| crystal | symmetry | theory | result |
|---|---|---|---|
| cerium hafnium oxide CeHf7O16 | #1 | r²SCAN | rms displacement along one axis at 298 K (Ce) 0.057 Å; rms displacement along one axis at 298 K (Hf) 0.055 Å; rms displacement along one axis at 298 K (O) 0.072 Å |
| calcium cobalt silicide CaCo2Si2 | #139 | r²SCAN | rms displacement along one axis at 298 K (Ca) 0.075 Å; rms displacement along one axis at 298 K (Co) 0.063 Å; rms displacement along one axis at 298 K (Si) 0.069 Å |
| Ba2PN3 | P-1 | r²SCAN | rms displacement along one axis at 298 K (Ba) 0.098 Å; rms displacement along one axis at 298 K (P) 0.076 Å; rms displacement along one axis at 298 K (N) 0.103 Å |
| Ba3Te2O9 | #194 | r²SCAN | rms displacement along one axis at 298 K (Ba) 0.095 Å; rms displacement along one axis at 298 K (Te) 0.070 Å; rms displacement along one axis at 298 K (O) 0.100 Å |
| zirconium fluoride ZrF4 | #14 | r²SCAN | rms displacement along one axis at 298 K (Zr) 0.062 Å; rms displacement along one axis at 298 K (F) 0.096 Å |
| Nb2Ru3Sn2 | R3m | r²SCAN | rms displacement along one axis at 298 K (Nb) 0.060 Å; rms displacement along one axis at 298 K (Ru) 0.057 Å; rms displacement along one axis at 298 K (Sn) 0.063 Å |
| Gd2OSe2 | Pnma | r²SCAN | rms displacement along one axis at 298 K (Gd) 0.084 Å; rms displacement along one axis at 298 K (O) 0.083 Å; rms displacement along one axis at 298 K (Se) 0.092 Å |
| cesium potassium palladium fluoride CsK2PdF5 | #127 | r²SCAN | rms displacement along one axis at 298 K (Cs) 0.138 Å; rms displacement along one axis at 298 K (K) 0.128 Å; rms displacement along one axis at 298 K (Pd) 0.105 Å; rms displacement along one axis at 298 K (F) 0.152 Å |
| SmRuAsO | #129 | r²SCAN | rms displacement along one axis at 298 K (Sm) 0.073 Å; rms displacement along one axis at 298 K (Ru) 0.073 Å; rms displacement along one axis at 298 K (As) 0.074 Å; rms displacement along one axis at 298 K (O) 0.078 Å |
| nickel scandium fluoride NiScF6 | #148 | r2SCAN+U | rms displacement along one axis at 298 K (Ni) 0.078 Å; rms displacement along one axis at 298 K (Sc) 0.082 Å; rms displacement along one axis at 298 K (F) 0.114 Å |
| CuRhSiS4 | #74 | r²SCAN | rms displacement along one axis at 298 K (Cu) 0.092 Å; rms displacement along one axis at 298 K (Rh) 0.057 Å; rms displacement along one axis at 298 K (Si) 0.071 Å; rms displacement along one axis at 298 K (S) 0.067 Å |